Simulation summary

magnesium mercury zinc oxide MgHg8Zn7O16 [C2/m] | r2SCANh | total magnetic moment per formula unit: 0.00 μB
indium tin telluride InSnTe2 [P4/mmm] | r2SCAN meta-GGA | net moment: 0.00 μB/formula unit
Gd-Ir compound GdIr2 [P63/mmc] | r2SCAN meta-GGA | total magnetic moment: 7.04 μB/formula unit
W-Co compound WCo2 [Fd-3m] | DFT-LDA | magnetic moment: 0.00 μB/formula unit
zirconium tin sulfide ZrSn3S6 [Pm] | r2SCAN+rVV10 | net magnetic moment: 0.00 μB per formula unit
MgAlF5 [C2/c] | r2SCAN+rVV10 | magnetic moment per formula unit: 0.00 μB
Fe-Rh-Pd compound Fe2Rh9Pd [P4/mmm] | r2SCAN meta-GGA | magnetic moment per formula unit: 0.00 μB
FeAu8 [I4/mmm] | r2SCAN meta-GGA (remark: other calculations of this phase find no net moment) | total magnetic moment: 3.32 μB per formula unit
Ti2TaAu2N2 [R-3m] | r2SCAN meta-GGA | total moment μ_tot: 0.00 μB per formula unit
NiAs-type NbS [P63/mmc] | r2SCAN meta-GGA | total magnetic moment: 0.00 μB/formula unit
NaRh3O6 [Cmcm] | r2SCAN meta-GGA (remark: the magnetic order is undecided) | total magnetic moment per formula unit: 0.68 μB
strontium silver oxide SrAg3O4 [Pm-3n] | r2SCANh | net magnetic moment: 0.00 μB per formula unit